Computed values

Crystal, Symmetry, Functional, Result
monoclinic Na2Ag2PaTe4, "C2/m, no. 12", r2SCAN+rVV10, Vzz at the Na nucleus 0.50 ×10²¹ V/m²; electric field gradient asymmetry η at the sodium nucleus 0.20; magnitude of e²qQ/h at the Na site 1.25 MHz; highest nuclear quadrupole resonance frequency of sodium 0.632 MHz; Vzz at the Ag nucleus 1.77 ×10²¹ V/m²; electric field gradient asymmetry η at the silver nucleus 0.60
tetragonal Rb2PbCoO4, "I-4, no. 82", r2SCAN+U, Vzz at the O nucleus 11.6 ×10²¹ V/m²; electric field gradient asymmetry η at the oxygen nucleus 0.20; magnitude of e²qQ/h at the O site 7.18 MHz; highest nuclear quadrupole resonance frequency of oxygen 2.14 MHz
monoclinic AlPS4, "P2_1/c, no. 14", r2SCAN+rVV10, Vzz at the Al nucleus 1.21 ×10²¹ V/m²; electric field gradient asymmetry η at the aluminum nucleus 0.51; magnitude of e²qQ/h at the Al site 4.29 MHz; highest nuclear quadrupole resonance frequency of aluminum 1.23 MHz; Vzz at the P nucleus 0.52 ×10²¹ V/m²; electric field gradient asymmetry η at the phosphorus nucleus 0.62
monoclinic Mg17AgAl11, "Cm, no. 8", r2SCAN meta-GGA, Vzz at the Ag nucleus 1.57 ×10²¹ V/m²; electric field gradient asymmetry η at the silver nucleus 0.54